Computed values

[HSE06] beta-Y2Si2O7 in C2/m, Si 2p3/2 core level: binding energy below the valence band edge = 98.36 eV
[r2SCAN] La3PtCu in P-1: net spin magnetic moment including spin–orbit interaction = 0.25 μB per formula unit
[r2SCAN] AuRu2O3F6 in Cm: magnetization M = 0.1 Bohr magnetons per atom
[r2SCAN] CaMgGa in Pmmn: ρλ product along the least favorable axis = 87.4 ×10⁻¹⁶ Ω m²